Simulation summary

formula; space group; case; theory; remark; result
wurtzite AlAs; P63mc; As on Al's site; DD-RSH-CAM; further charges may be stable; "transition level above valence band (+2/+1) 0.67 eV; transition level below conduction band (+2/+1) 1.86 eV; transition level above valence band (+1/0) 1.11 eV; transition level below conduction band (+1/0) 1.43 eV; transition level above valence band (0/-2) 2.28 eV; transition level below conduction band (0/-2) 0.26 eV"
La3AgSiSe7; P63; substitutional zirconium impurity at the lanthanum site (Zr_La); DFT-HSE06; -; "transition level above valence band (+1/0) 1.69 eV; transition level below conduction band (+1/0) 0.67 eV"